Simulation summary

## PdAl4Si (P4/mmm)
AM05 results
unit cell volume: 103.7 Å³
number of atoms in the cell: 6

## Li2Sr (P6/mmm)
LDA results
unit cell volume: 91.86 Å³
number of atoms in the cell: 3

## orthorhombic zirconium ruthenium phosphide
SevenNet-0 (machine-learned potential) results
unit cell volume: 185.9 Å³
number of formula units Z: 4

## Cu3AgCo (R3m)
GGA-PBEsol results
unit cell volume (hexagonal axes): 185.3 Å³
number of formula units Z: 3